DFT results

Li6Ag2B (space group Fm-3m) was studied in r2SCAN meta-GGA, where its unit cell volume (36 atoms) equals 566.4 Å³ and its volume per atom equals 15.73 Å³.
Within SevenNet-l3i5 (machine-learned potential), TiMn2B6 (space group R-3m) is found to have a unit cell volume (hexagonal axes) of 210.8 Å³ and a number of formula units Z of 3.
Within r2SCAN meta-GGA, CuHg2GaTe4 (space group Cm) is found to have a volume of the unit cell of 499.3 Å³ and a number of formula units Z of 2.
Within r2SCAN meta-GGA, Zn2SnGeO6 (space group R3) is found to have a unit cell volume (hexagonal axes) of 310.5 Å³ and a number of atoms in the cell of 30.
Within DFT (PBE), Heusler MnNi2Sn (space group Fm-3m) is found to have a unit cell volume (Z = 4) of 222.3 Å³ and a volume per atom of 13.90 Å³.
Sn2PbSi (space group P-4m2) was studied in PW91, where its cell volume V (4 atoms) equals 135.2 Å³.
Ti11CrGa6 (space group P-62m) was studied in r2SCAN meta-GGA, where its unit cell volume (Z = 1) equals 291.6 Å³.
Na4Al3Ge3O12Br (space group P-43n) was studied in r2SCAN meta-GGA, where its unit-cell volume equals 751.2 Å³, its number of formula units Z equals 2 and its volume per atom equals 16.33 Å³.
Within HSEsol, MoHfTaC3 (space group Imm2) is found to have a conventional cell volume (12 atoms) of 131.2 Å³.
Within r2SCAN+rVV10, K3Ag3Sb2 (space group R-3m) is found to have a volume of the conventional unit cell (hexagonal axes, 24 atoms) of 722.9 Å³.
WRu3 (space group Pm-3m) was studied in AM05, where its cell volume V equals 55.32 Å³ and its number of atoms in the cell equals 4.
Within revPBE+D3, half-Heusler TiCoSn is found to have a unit-cell volume of 201.1 Å³ and a number of atoms in the cell of 12.
Within r2SCAN+U+rVV10, RbAgCo2Cl6 (space group C2/c) is found to have a volume of the conventional unit cell (Z = 4) of 1033 Å³.
MgCrO4 (space group P2_1/c) was studied in r2SCANh+SOC, where its unit cell volume equals 570.1 Å³ and its number of atoms in the cell equals 24.
LaCu8Zn4 (space group I4/mmm) was studied in r2SCAN meta-GGA, where its unit-cell volume equals 367.4 Å³ and its number of formula units Z equals 2.
Within rVV10, Pb2ZnO2I2 (space group C2/m) is found to have a conventional cell volume of 349.6 Å³, a number of formula units Z of 2 and a volume per atom of 24.97 Å³.
CePdP (space group P6_3/mmc) was studied in r2SCAN meta-GGA, where its unit cell volume equals 122.9 Å³ and its number of formula units Z equals 2.
Within r2SCAN meta-GGA, NbMnSi (space group P-62m) is found to have a volume of the unit cell of 129.4 Å³, a number of formula units Z of 3 and a volume per atom of 14.38 Å³.
Within MACE-MPA-0+D3(BJ) (machine-learned potential), In6Se5S (space group Cm) is found to have a cell volume (24 atoms) of 711.4 Å³.
Within MACE-MPA-0+D3(BJ) (machine-learned potential), InGa2Al3As6 (space group P3m1) is found to have a volume of the unit cell of 285.0 Å³ and a number of formula units Z of 1.
Within DFT (PBEsol), MgZn (space group P-6m2) is found to have a cell volume V (2 atoms) of 34.87 Å³.
Sr2ZrTiO6 (space group Pmm2) was studied in SevenNet-l3i5 (machine-learned potential), where its unit cell volume equals 137.9 Å³, its number of formula units Z equals 1 and its volume per atom equals 13.79 Å³.
BaYMn2O6 (space group Pmma) was studied in DFT (PBE), where its conventional cell volume (20 atoms) equals 233.0 Å³.
Within r2SCAN+rVV10, RbAg3Te2 (space group C2/m) is found to have a unit cell volume (24 atoms) of 673.4 Å³.
YZn2Ga6P8 (space group R-3m) was studied in r2SCAN meta-GGA, where its unit cell volume (hexagonal axes) equals 1030 Å³ and its number of atoms in the cell equals 51.
Within r2SCAN meta-GGA, BeZnGeSiAs4 (space group I-4) is found to have a unit cell volume (Z = 2) of 330.4 Å³ and a volume per atom of 20.65 Å³.
Within r2SCAN+D3(BJ), NSe2 (space group Im-3) is found to have a unit cell volume (36 atoms) of 835.6 Å³.
Within r2SCAN meta-GGA, RbY3Pt8 (space group R3m) is found to have a cell volume V (hexagonal axes, 36 atoms) of 686.9 Å³.
Within r2SCAN meta-GGA, CuNbN2 (space group R-3m) is found to have a unit cell volume (hexagonal axes) of 148.6 Å³ and a number of formula units Z of 3.
TiNi4Au (space group F-43m) was studied in r2SCAN+rVV10, where its cell volume equals 290.2 Å³ and its number of formula units Z equals 4.
Within PET-OMAD-S (machine-learned potential), GaAl3O6 (space group Pm) is found to have a cell volume V of 94.74 Å³, a number of formula units Z of 1 and a volume per atom of 9.474 Å³.
Within r2SCAN+rVV10, CBi2 (space group Fmmm) is found to have a cell volume (Z = 8) of 722.9 Å³ and a volume per atom of 30.12 Å³.